Computed values

r2SCAN gives Ag14AuIn (space group No. 38) a 4d orbital population per Ag atom (occupied states) of 9.9, an occupied Ag 4d band center relative to the Fermi level of -4.81 eV, a 5d orbital population per Au atom (occupied states) of 9.8, an occupied Au 5d band center relative to the Fermi level of -4.67 eV, a 5s orbital population per In atom (occupied states) of 1.4 and an occupied In 5s band center relative to the Fermi level of -6.13 eV.
HSE06 gives Ba3ZnNb2O9 (space group No. 164) a calculated electronic band gap of 4.3 eV.
r2SCAN predicts that Ni7PdSi8 (space group No. 2) (300 K) has a frequency at 50% cumulative lattice thermal conductivity of 69 cm^-1 and a frequency at 90% cumulative lattice thermal conductivity of 125 cm^-1.
r2SCAN + spin-orbit coupling gives NiRh2Pt (space group No. 99) an orbital moment per Ni atom (M ∥ c) of 0.052 Bohr magnetons.
r2SCAN+rVV10 predicts that C12H12F4O8Zn (space group P-1) has an electron band mass of 4.10 mₑ.
r2SCAN+rVV10 gives Sr2GaSnAs (space group No. 11) a Vzz(As) of 11.6 ×10²¹ V/m², a ηQ(As) of 0.99, a magnitude of the As quadrupole coupling constant of 87.4 MHz and a maximum arsenic nuclear quadrupole resonance (NQR) frequency of 50.3 MHz.
HSE06 predicts that a substitutional Al impurity at the Hf site in zircon-type HfSiO4 has a (+/−) transition level above the valence band of 0.98 eV and a (+/−) transition level below the conduction band of 6.26 eV.
r2SCAN + spin-orbit coupling gives Cu3SbS4 (space group Pmn21) (remark: The undoped crystal's own electrons and holes change the coefficient by 10 μV/K or more up to 10²⁰ per cm³ at 300 K, up to 10²⁰ at 600 K and up to 10²¹ at 900 K, and the second set's often at heavier doping and lower temperature too. Those values, of which some even have their sign reversed, hang on the gap, and on giving electrons and holes the same relaxation time. r2SCAN usually makes a gap too narrow. HSE06 gives these bands a gap of 0.49 eV) a thermopower S (undoped, a direction, 300 K) of -124 uV/K, a thermopower S (undoped, a direction, 600 K) of -110 uV/K, a thermopower S (undoped, a direction, 900 K) of -78 uV/K, an undoped b-axis Seebeck coefficient at 300 K of -85 uV/K, an undoped b-axis Seebeck coefficient at 600 K of 7 uV/K and an undoped b-axis Seebeck coefficient at 900 K of 66 uV/K.
r2SCAN+rVV10 predicts that P6_3/mcm Zr5Ge3(10-10) grown on R-3c LaCuO3(01-12), lattice match 2 has a work of separation per unit area of 8.02 J m⁻², a shortest film–substrate distance of 1.96 Å and a contact potential difference V_CPD of -2.78 eV.
r2SCAN predicts that monazite-type CaSeO4 (remark: without LO-TO splitting) has a highest Γ-point phonon frequency of 911 cm^-1.
r2SCAN predicts that melt-quenched amorphous Si34.5Y6.1O22N37.4 (remark: a learned potential made the glass) has a DC dielectric constant of 9.039.
MACE-MPA-0 (machine-learned potential) gives LaCeIr2Ga6 (space group No. 38) (biaxially strained by +2% in the (001) plane) a minimum optical phonon frequency ω_min at the Γ point (imaginary modes negative) of 43.04 cm^-1.
PBEsol predicts that stannite Cu2HgSiTe4 (space group No. 121) has a volume per atom of 27 Å3/atom.
r2SCAN with HSE06 band edges predicts that an O-site vacancy in SrAs2O6 (space group No. 162) (under the most favorable growth conditions for the defect) has a formation energy with the Fermi level at midgap of 1.90 eV.
r2SCAN + spin-orbit coupling predicts that Li2Ba2ThS5 (space group No. 12) has a spin-orbit split-off energy of 0.11 eV, a SOC-induced valence-band spin splitting of 0.00 meV, a valence-band spin-splitting coefficient α of 0.00 eV Å, a conduction-band spin splitting of 0.00 meV and a linear spin-splitting coefficient of the conduction band of 0.00 eV Å.
r2SCAN with HSE06 band edges gives interstitial Ge in Pb3GeO5 (space group P21) (remark: further charges may be stable) a no-phonon line energy for hole trapping by the defect in charge state +3 of 1.92 eV, a Franck-Condon shift dFC for capture of a hole by a center of charge +3 of 1.15 eV, a ⟨ħω⟩ (h⁺ capture, initial q = +3) of 44 meV, a classical activation barrier to radiationless hole capture at a centre of charge +3 of 0.13 eV, a PL peak position for radiative hole capture by the +3 charge state of 0.78 eV and an emission FWHM at 300 K for hole capture in charge state +3 of 0.64 eV.
r2SCAN gives CaYGa (space group No. 63) an ε″ (interband, 3 eV) of 6.1 and an ε″ (interband, 5 eV) of 5.6.
PBEsol gives Al2AsSb (space group P3m1) (-2.4% biaxial strain in the (10-10) plane) a cell parameter along the c axis of 6.723 Å, a calculated density of 4.128 g/cm3, an average distance from each atom to its closest neighbor of 2.489 Å, a minimum distance from Sb to its nearest neighbors of 2.588 Å, a first-shell Sb bond distance (max.) of 2.627 Å and a (10-10) out-of-plane strain of 1.726 %.
PBEsol+D3(BJ) predicts that In2GaN3 (space group No. 164) (external pressure of 5 GPa) has a calculated electronic band gap of 0.5 eV.
HSE06 gives the (100) facet of Ga2BAs2Sb (space group No. 44) (9.7 Å thick film) a calculated direct gap Eg,dir of 1.507 eV.
r2SCAN predicts that MgTi3N (space group No. 221) has a volume per atom of 15 Å3/atom.
r2SCAN gives the random-alloy phase of ZnSnxGe1−xP2 (x = 0.25) (space group No. 122) a volume per atom of 21 Å3/atom.
r2SCAN gives Li6NBr3 (space group No. 14) a 11 component of the elastic stiffness tensor in Voigt notation of 52.6 GPa, a 12 component of the elastic stiffness tensor in Voigt notation of 13.5 GPa, a 13 component of the elastic stiffness tensor in Voigt notation of 20.3 GPa, a 22 component of the elastic stiffness tensor in Voigt notation of 47.4 GPa, a 23 component of the elastic stiffness tensor in Voigt notation of 21.0 GPa and a 33 component of the elastic stiffness tensor in Voigt notation of 28.3 GPa.
r2SCAN predicts that Mg4S2SeTe (space group No. 121) has an E_form of -1.4 eV per atom.